Crystal  Space group  Case  experimental value  Theory  Remark  Result
Ag<sub>2</sub>Sn<sub>3</sub>Se<sub>8</sub>  C2/m  -  -  r2SCAN+rVV10  -  mean Bader basin volume V<sub>Bader</sub> of Ag 19.9 Å3; mean Bader basin volume V<sub>Bader</sub> of Sn 17.1 Å3; mean Bader basin volume V<sub>Bader</sub> of Se 30.3 Å3
MnAl<sub>2</sub>Se<sub>3</sub>S  P1  -  -  r2SCAN meta-GGA  -  mean on-site interatomic force constant (IFC) for Mn 101 N/m; mean on-site interatomic force constant (IFC) for Al 179 N/m; mean on-site interatomic force constant (IFC) for Se 134 N/m; mean on-site interatomic force constant (IFC) for S 144 N/m
Fm-3m NiSi2(111) on P63/mcm Ti5Si3(0001)  -  -  -  r2SCAN+rVV10  -  interfacial work of separation 3.19 J/m^2; d<sub>min</sub> (film–substrate) 2.47 Å; contact potential across the interface 1.61 eV
FeO  I4/mmm  on the lattice of FeN  -  HSE03  -  magnetic moment 0.0 μ_B/atom
C49 ZrSi<sub>2</sub> (010) on tetragonal BaHI (001)  -  -  -  r2SCAN+rVV10  this method failed a lab check: work of separation  interfacial work of separation 0.470 J/m^2
CoMo<sub>2</sub>Sb<sub>2</sub>O<sub>10</sub>  C2/c  -  -  r2SCAN+U  -  bulk modulus K 46 GPa
LiAcNH  P4/nmm  -  -  r2SCAN meta-GGA  -  H 1s orbital occupancy per atom 1.4; band center ε_1s − E<sub>VBM</sub> of occupied H states -3.72 eV
TaNb<sub>14</sub>Ir  Cmmm  193Ir Mössbauer effect  -  r2SCAN meta-GGA  -  iridium isomer shift referenced to metallic iridium 1.44 mm/s
La<sub>2</sub>Ni<sub>2</sub>In  P4/mbm  -  -  r2SCAN meta-GGA  -  mean on-site interatomic force constant (IFC) for La 75 N/m; mean on-site interatomic force constant (IFC) for Ni 32 N/m; mean on-site interatomic force constant (IFC) for In 60 N/m
Tb<sub>3</sub>WB<sub>7</sub>  Cmcm  -  -  r2SCAN meta-GGA  -  C<sub>11</sub> 343 GPa; C<sub>12</sub> 94.0 GPa; C<sub>13</sub> 85.2 GPa; C<sub>22</sub> 325 GPa; C<sub>23</sub> 92.9 GPa; C<sub>33</sub> 387 GPa
SrFeSn(PO<sub>4</sub>)<sub>3</sub>  R-3  -  -  r2SCAN+U  -  formation enthalpy -2.5 eV per atom
SrGa12O19  P63mc  -  -  DD-r2SCANH with spin-orbit coupling  -  computed energy gap 5.2 eV
Pd<sub>4</sub>Ag<sub>2</sub>AlZn  P4/mmm  -  -  r2SCAN+SOC  -  volume 15 A^3/atom
paramelaconite (Cu<sub>4</sub>O<sub>3</sub>)  -  -  density = 6.04 g/cm³ (paramelaconite, tetragonal)  r2SCAN meta-GGA  -  G-modulus 23.1 GPa; Young's modulus E 65.6 GPa; Poisson's ratio ν 0.42; calculated density 6.06 g/cc; K 132 GPa; universal anisotropy index (5G_V/G<sub>R</sub> + K<sub>V</sub>/K<sub>R</sub> − 6) 4.0
NaHf4N5  Immm  -  -  r2SCAN meta-GGA  -  bulk modulus K 230 GPa
Sc<sub>4</sub>NCl<sub>5</sub>  C2/m  -  -  r2SCAN meta-GGA  -  formation enthalpy -2.1 eV per atom
Cu2InGaS4  I-4  Ga vacancy  -  HSE06 hybrid DFT  -  transition level ε(0/−) measured from the VBM 0.48 eV; transition level ε(0/−) measured down from the CBM 1.19 eV; transition level ε(−/2−) measured from the VBM 0.76 eV; transition level ε(−/2−) measured down from the CBM 0.91 eV; transition level ε(2−/3−) measured from the VBM 1.27 eV; transition level ε(2−/3−) measured down from the CBM 0.40 eV
RuGe2  I4/mcm  -  -  r2SCAN-L  -  formation enthalpy -0.1 eV per atom
K<sub>2</sub>MnP<sub>2</sub>S<sub>6</sub>  P2<sub>1</sub>/c  -  -  r2SCAN+rVV10  -  absolute value of eQV_zz/h at the manganese nucleus 15.8 MHz; Mn NQR frequency ν<sub>NQR</sub> (highest line) 4.70 MHz; electric field gradient V<sub>zz</sub> at P -1.13 ×10²¹ V/m²; EFG asymmetry (P) 0.26
SrSn2As2  R-3m  -  -  r2SCAN+rVV10  -  magnetic moment 0.0 μ_B/atom
Cu<sub>2</sub>InAlS<sub>4</sub>  I-4  Cu vacancy, site 2c at 0 0.5 0.25, in the growth that favours it most  -  r2SCAN with HSE06 band edges  -  charge-state 0 formation energy (E<sub>F</sub> at the VB maximum) 0.84 eV; charge-state -1 formation energy (E<sub>F</sub> at the VB maximum) 0.98 eV
BaSrZnS3  Pnma  -  -  r2SCAN+rVV10  -  specific heat c<sub>v</sub> at 298 K 0.363 J/g·K
NbMoCr<sub>4</sub>  F-43m  Re on the Mo site, 1 in 4  -  DFT (PBEsol)  -  density of states within about 0.4 eV of the Fermi energy 1.298 states/eV per atom
Pd(IO<sub>3</sub>)<sub>2</sub>  Pbca  -  -  HSE06, corrected for spin-orbit coupling  -  formation enthalpy -0.2 eV per atom
Ca2CdAs2  Cmc21  -  -  r2SCAN meta-GGA  -  powder SHG coefficient 13.7 pm/V; max. d<sub>SHG</sub> (all polarizations parallel) 23.8 pm/V; Miller's rule coefficient Δ 0.025 pm/V
AuBa2N  R-3m  (11-20) facet, 18.0 Å film  -  MACE-MPA-0+D3(BJ) (machine-learned potential)  -  γ<sub>surf</sub> 0.6 J/m^2
Sn2NiF6  P-3  spins alternating (10-11) planes  -  r2SCAN+rVV10  -  maximum spin magnetic moment on a single atom 1.747 Bohr magnetons; relative energy E<sub>rel</sub> (FM-initialized state taken as zero) -0.60 meV per Ni atom
monoclinic BCMn2Y  Cm, no. 8  -  -  r2SCAN meta-GGA  -  Y 4d orbital occupancy per atom 2.1; Mn 3d orbital occupancy per atom 5.7; barycentre of the filled part of the Mn 3d band referenced to the Fermi energy -2.48 eV; B 2p orbital occupancy per atom 2.7; barycentre of the filled part of the B 2p band referenced to the Fermi energy -2.89 eV; C 2p orbital occupancy per atom 3.3
SiAsTe3  R-3  electrons  -  r2SCAN + spin-orbit coupling  The undoped crystal's own electrons and holes change the coefficient by 10 μV/K or more up to 10¹⁹ per cm³ at 900 K, and the second set's often at heavier doping and lower temperature too. Those values hang on the gap, and on giving electrons and holes the same relaxation time. r2SCAN usually makes a gap too narrow. HSE06 gives these bands a gap of 0.89 eV  900 K Seebeck coefficient when doped to 1e+18 carriers per cubic centimeter -218 μV/K; 900 K Seebeck coefficient when doped to 1e+19 carriers per cubic centimeter -408 μV/K; 900 K Seebeck coefficient when doped to 1e+20 carriers per cubic centimeter -248 μV/K; 900 K Seebeck coefficient when doped to 1e+21 carriers per cubic centimeter -98 μV/K
Ti<sub>2</sub>WO<sub>6</sub>  Cmmm  -  -  r2SCAN+U  -  calculated density 6.39 g/cc; formation energy with respect to competing phases 20 meV/atom
LaMgCoAl<sub>2</sub>  P4/mmm  -  -  r2SCAN meta-GGA  -  ε<sub>2</sub> at 3 eV excluding the intraband (Drude) term 17; ε<sub>2</sub> at 5 eV excluding the intraband (Drude) term 7.2
ordered Hf<sub>0.75</sub>Zr<sub>0.25</sub>N  P6<sub>3</sub>/mmc  -  -  r2SCAN meta-GGA  -  C<sub>11</sub> 499 GPa; C<sub>12</sub> 152 GPa; C<sub>13</sub> 169 GPa; C<sub>33</sub> 471 GPa; C<sub>44</sub> 185 GPa